Compound	Space group	Theory	Result
tetragonal LaNi2Si2	No. 139	rVV10	conventional cell volume (Z = 2) 167.1 Å³; volume per atom 16.71 Å³
zinc-blende cadmium monosulfide	-	PBEsol	conventional cell volume (8 atoms) 197.6 Å³; volume per atom 24.70 Å³
trigonal LaGd2Pb9	No. 164	HSE06	conventional cell volume 351.5 Å³; number of atoms in the cell 12; volume per atom 29.29 Å³
tetragonal ordered AcOBr0.75Cl0.25	No. 107	r2SCAN	conventional cell volume 553.2 Å³; number of atoms in the cell 24
monoclinic Ba(VO)2(PO4)2	No. 14	r2SCAN+U	conventional cell volume (Z = 4) 784.2 Å³
cubic LiRuGa2	No. 225	r2SCAN+rVV10	conventional cell volume 214.1 Å³; number of formula units Z 4; volume per atom 13.38 Å³
tetragonal NbRu5NiAl5	No. 119	r2SCAN	conventional cell volume 323.7 Å³; number of formula units Z 2
LuRbO2	R-3m	r2SCAN	conventional cell volume (hexagonal axes) 223.5 Å³; number of atoms in the cell 12
Cs4BaSr3Bi4	I-42m	PET-OMat-S (machine-learned potential)	conventional cell volume 1271 Å³; number of formula units Z 2
Zn2BeO3	Imm2	r2SCAN	conventional cell volume 118.8 Å³; number of formula units Z 2
tetragonal Ti5VRh6	No. 123	r2SCAN	conventional cell volume 175.4 Å³; number of formula units Z 1
orthorhombic DyCrB2	No. 74	PBE	conventional cell volume 213.4 Å³; number of atoms in the cell 16
sursassite (Mn2Al3Si3O11(OH)3)	-	rev-vdW-DF2	conventional cell volume 459.5 Å³; number of formula units Z 2
InAsO4	I41/a	HSE06	conventional cell volume (24 atoms) 261.2 Å³; volume per atom 10.88 Å³
Sr4GeSeCl2	P2/m	PET-OMAD-S (machine-learned potential)	conventional cell volume (8 atoms) 243.7 Å³; volume per atom 30.46 Å³
rhombohedral divanadium nitride	No. 166	GFN1-xTB (tight binding)	conventional cell volume (hexagonal axes, Z = 3) 91.31 Å³
orthorhombic MgSnO2I2	No. 25	LDA	conventional cell volume (Z = 1) 128.3 Å³; volume per atom 21.38 Å³
RuPt2	Cmcm	r2SCAN+SOC	conventional cell volume 176.8 Å³; number of atoms in the cell 12
MgCuSb2	P4/nmm	r2SCAN	conventional cell volume (8 atoms) 174.6 Å³; volume per atom 21.82 Å³
orthorhombic TaNiB	No. 62	revTPSS	conventional cell volume (Z = 4) 128.5 Å³; volume per atom 10.71 Å³
YCo2Si2	I4/mmm	OFR2	conventional cell volume (Z = 2) 142.5 Å³
rhombohedral In2PBi	No. 160	PBE	conventional cell volume (hexagonal axes) 394.6 Å³; number of atoms in the cell 12
monoclinic In2BNP2	No. 8	MACE-MPA-0 (machine-learned potential)	conventional cell volume (12 atoms) 207.9 Å³
trigonal Cu2ZnGa	No. 164	r2SCAN	conventional cell volume 108.2 Å³; number of atoms in the cell 8; volume per atom 13.52 Å³
orthorhombic ScMn2Si2	No. 57	r2SCAN	conventional cell volume (Z = 4) 287.0 Å³; volume per atom 14.35 Å³
orthorhombic Ba2MnScS5	No. 36	r2SCAN+rVV10	conventional cell volume (36 atoms) 887.4 Å³; volume per atom 24.65 Å³
matlockite-type BaFCl	-	PBEsol+D3	conventional cell volume (6 atoms) 134.8 Å³
orthorhombic CoPt2CuAl8	No. 65	PBE	conventional cell volume (Z = 2) 402.7 Å³; volume per atom 16.78 Å³
monoclinic LiSr2CeSe4	No. 10	r2SCAN+rVV10	conventional cell volume (8 atoms) 223.9 Å³
Zr4Pd4Sn3Sb	P-43m	r2SCAN	conventional cell volume (Z = 1) 258.1 Å³
hexagonal Ni8In4MoTe8	No. 194	r2SCAN+rVV10	conventional cell volume (42 atoms) 845.5 Å³
cubic ZnTeO4	No. 216	PBEsol	conventional cell volume (24 atoms) 630.7 Å³